Simulation summary

compound & symmetry & method & remark & result \\
\hline
Ni$_4$BC & P4/mmm & vdW-DF-cx & - & unit cell volume 54.76 Å³; number of formula units Z 1; volume per atom 9.127 Å³ \\
V$_3$Mn$_2$ReCo$_3$Pt$_3$ & P$\bar{1}$ & PBEsol & doubtful & unit cell volume (12 atoms) 149.6 Å³ \\
uranium diarsenide & P4/nmm & vdW-DF2 & - & unit cell volume (Z = 2) 148.0 Å³ \\
HgGa$_4$P$_4$Te & R3m & PBEsol & - & unit cell volume (hexagonal axes) 671.4 Å³; number of atoms in the cell 30 \\
AgNbS$_2$ (silver niobium sulfide) & P6$_3$/mmc & r²SCAN+rVV10 & - & unit cell volume (8 atoms) 138.7 Å³ \\
La4LuZr3Bi2Sb2 & C2 & PBEsol & - & unit cell volume 674.6 Å³; number of atoms in the cell 24 \\
Tc2MnSi & Fm-3m & r2SCAN & - & unit cell volume (Z = 4) 206.7 Å³ \\
La3RhO & Pnma & r2SCAN & - & unit cell volume (Z = 4) 481.2 Å³; volume per atom 24.06 Å³ \\
intermetallic ScNb$_3$Zr$_2$ & P$\bar{6}$2m & SevenNet-l3i5 (machine-learned potential) & - & unit cell volume (Z = 1) 125.6 Å³ \\
caesium metaphosphate & P2$_1$/c & r²SCAN0 & - & unit cell volume 369.8 Å³; number of atoms in the cell 20 \\
HgTe & F-43m & PBE & - & unit cell volume 297.4 Å³; number of formula units Z 4; volume per atom 37.17 Å³ \\
Sr$_2$YAgSe$_4$ (strontium yttrium silver selenide) & P2/m & PBEsol & - & unit cell volume 209.7 Å³; number of formula units Z 1; volume per atom 26.21 Å³ \\